crystal & space group & case & theory & remark & result \\
\hline
Ta2PdSe6 & C2/m & holes & r2SCAN with spin–orbit coupling & The undoped crystal's own electrons and holes change the coefficient by 10 μV/K or more up to 10²⁰ per cm³ at 300 K, up to 10²⁰ at 600 K and up to 10²¹ at 900 K, and the second set's often at heavier doping and lower temperature too. Those values, of which some even have their sign reversed, hang on the overlap, and on giving electrons and holes the same relaxation time. r2SCAN can close a real gap & Seebeck coefficient at 900 K (doping 1e+18 per cm³) -14 μV/K; Seebeck coefficient at 900 K (doping 1e+19 per cm³) -14 μV/K; Seebeck coefficient at 900 K (doping 1e+20 per cm³) -12 μV/K; Seebeck coefficient at 900 K (doping 1e+21 per cm³) 11 μV/K \\
tetragonal Ba3Sr9Al4O16F4 & P422 & - & DFT-r2SCAN & - & rms displacement along one axis at 0 K (Ba) 0.036 Å; rms displacement along one axis at 0 K (Sr) 0.039 Å; rms displacement along one axis at 0 K (Al) 0.043 Å; rms displacement along one axis at 0 K (O) 0.061 Å; rms displacement along one axis at 0 K (F) 0.062 Å \\